Computed values

AsKLi2 (#59) by r2SCAN → net moment 0.00 μB/atom